DFT results

We ran r2SCAN on Ti(TeO3)2 in P21/c, No. 14 (temp. 300 K) and found that its cubic forces at classical thermal displacements percent of harmonic is 16, its four phonon percent of heat carrying phonons scattering is 22 and its tunnelling percent of conductivity is 28. We ran HSE06 on Mn3Cr(PO4)4 in Pm, No. 6 and found that its computed band gap is 2.8 eV. When chromium molybdenum oxide (CrMoO4) in I41md, No. 109 is calculated with r2SCAN+U, the quadrupole coupling size (Mo) is 2.78 MHz and the highest NQR line (Mo) is 0.816 MHz. We ran r2SCAN with HSE06 band edges on substitutional N on the O site in BaSb2O6 in P-31m, No. 162 and found that its emission width at 300 K (hole capture at charge -1) is 0.67 eV. When rubidium lead neptunium selenide (Rb2PbNp2Se6) in C2/m, No. 12 is calculated with r2SCAN+rVV10, the hole mass (along b) is 3.0 m_e, the hole mass (at 7° from a) is 7.2 m_e and the hole mass (at 7° from the normal to the ab plane) is 29 m_e. We ran r2SCAN+rVV10 on C6H5CuOS in P212121 and found that its electron mass (along b) is 0.58 m_e and its electron mass (along a) is 1.3 m_e. When C11H11ClO3 in P21, No. 4 is calculated with r2SCAN+rVV10, the bulk modulus is 11 GPa. When LaCuSe2 in P21/c (at 300 K) is calculated with r2SCAN+rVV10, the median free path (heat carriers) is 4.8 nm, the median speed (heat carriers) is 1.7 km/s and the median lifetime (heat carriers) is 2.5 ps.